Crystal	Space group	Case	experiment	Theory	Result
Ir8In	I4/mmm	-	-	r2SCAN	ħω_p (intraband, unscreened) 4.26 eV; minimum principal-axis bare plasma energy ħω_p,min 3.85 eV; quasi-static Q_LSPR (−ε1/ε2) at 633 nm 0.42; solar absorptance at zero transmittance 27 %; T_vis of a 10 nm film 13 %; spectral width of the hyperbolic regime 0.00 eV
monoclinic LiAc2NpS6	P21/c, monoclinic	-	-	r2SCAN	maximum integrated spin magnetization within an atomic sphere 2.33 Bohr magnetons; average spin splitting in the highest 1 eV of occupied states 0.022 eV; avg. spin splitting (CBM to CBM + 1 eV) 0.009 eV; energy difference E_non-AM − EAM between the most stable non-altermagnetic and altermagnetic orders 0.6 meV per magnetic atom
monoclinic BaYbI4	P2/m, monoclinic	-	-	r2SCAN+rVV10 shifted to the HSE06 gap	long-wavelength limit of the optical refractive index n∞ 1.86; optical dielectric constant 3.44; index of refraction at 589 nm 1.91; long-wavelength birefringence 0.067; birefringence at 589 nm 0.096; Abbe number Vd 15
orthorhombic CsU2O6	Imma, orthorhombic	-	-	r2SCAN+U	5p-projected electron count per Cs site in the occupied bands 6.0; occupied Cs 5p band center relative to the valence band maximum -7.79 eV; 6d-projected electron count per U site in the occupied bands 1.6; occupied U 6d band center relative to the valence band maximum -3.99 eV; 5f-projected electron count per U site in the occupied bands 2.4; occupied U 5f band center relative to the valence band maximum -2.22 eV
orthorhombic KTl4I5	Immm, orthorhombic	-	-	r2SCAN+rVV10	K root mean square displacement (1D RMSD) at 0 K 0.069 angstrom; Tl root mean square displacement (1D RMSD) at 0 K 0.049 angstrom; I root mean square displacement (1D RMSD) at 0 K 0.053 angstrom
monoclinic C24H18Cu2I2N4O3	C2, monoclinic	-	-	r2SCAN+rVV10	effective mass of electrons along the crystallographic b axis 3.4 m_0; electron effective mass me* at 19° to [10−1] 11 m_0
monoclinic Sc5Te6	C2/m, monoclinic	-	-	r2SCAN+rVV10	elastic modulus c46 15.1 GPa
quartz (SiO2)	P3221, trigonal	Cu–Al defect pair (Cu_i–Al_Si)	-	r2SCAN	binding energy Eb ((Al_Si-Cu_i)^{+} formed from Al_Si^{-} + Cu_i^{2+}, energy released on pairing) 2.69 eV; binding energy Eb ((Al_Si-Cu_i)^{0} formed from Al_Si^{-} + Cu_i^{+}, energy released on pairing) 1.41 eV
cubic In3Sb5O12	I-43m, cubic	-	-	r2SCAN shifted to the HSE06 gap	direct absorption onset at α = 10 μm⁻¹ 3.95 eV; direct optical absorption coefficient α at λ = 589 nm 0.00 per μm; theoretical maximum power conversion efficiency of a 0.5 μm thick solar cell from direct absorption 0.9 %
monoclinic BaLuFe4O7	P21, monoclinic	-	-	r2SCAN+U	energy separation between the spin-up and spin-down valence band maxima 0.09 eV; spin splitting between the conduction band edges 0.12 eV
alpha-PbO2-type CaCl2	-	-	CaCl2 (Pnnm): cohesive energy = 290.8 kcal/mol (standard atomization enthalpy); CaCl2 (hydrophilite, Pnnm): density = 2.15 g/cm³	r2SCAN	theoretical density 2.21 g/cc; ΔE vs. competing phases -253 meV atom⁻¹; cohesive energy 4.30 eV per atom
AgHg6AlTe8	P-42m	start: HSE06	-	G₀W₀@HSE06 with spin-orbit coupling	G0W0 class margin 0.17 eV; E_inv (G0W0, negative for inverted bands) 0.17 eV